Formula & Space group & Method & Result \\
\hline
Bi2FeAlO6 & Pc & r2SCAN+U & conventional cell volume 237.6 Å³; number of atoms in the cell 20; volume per atom 11.88 Å³ \\
OSnTi$_3$ & Cmcm, orthorhombic & r²SCAN & conventional cell volume (20 atoms) 296.2 Å³ \\
AsSbSr$_2$Zn & P2$_1$/m, monoclinic & r²SCAN & conventional cell volume (Z = 2) 312.5 Å³; volume per atom 31.25 Å³ \\
MoRu$_4$Sc$_3$ & P4/mmm, tetragonal & PBEsol & conventional cell volume 123.9 Å³; number of formula units Z 1 \\
As$_4$La$_2$Pd$_3$Rh & P$\bar{4}$m2, tetragonal & r²SCAN & conventional cell volume (Z = 1) 194.5 Å³; volume per atom 19.45 Å³ \\
ordered Sc$_{0.4}$Ga$_{0.6}$N & Imm2, orthorhombic & HSE06 & conventional cell volume (20 atoms) 250.6 Å³ \\
F$_5$Mn$_2$NiO$_2$ & P$\bar{1}$, triclinic & PBE+U & conventional cell volume 262.8 Å³; number of atoms in the cell 20 \\
Cu$_2$O$_3$Sr & Pmmn, orthorhombic & SevenNet-0 (machine-learned potential) & conventional cell volume 163.3 Å³; number of formula units Z 2 \\